DFT results

crystal; symmetry; functional; result
LaAlTeO6; P-31c; HSE06; cell volume (18 atoms) 232.0 Å³
Rb2Tl3AgBr6; C2/m; r2SCAN+rVV10; "cell volume V 828.7 Å³; number of atoms in the cell 24"
LaCF; C2/m; r2SCAN+rVV10; "volume of the unit cell 196.4 Å³; number of atoms in the cell 12"
Pd-Pt compound PdPt5; C2/m; BLYP; "volume of the unit cell 199.2 Å³; number of atoms in the cell 12; volume per atom 16.60 Å³"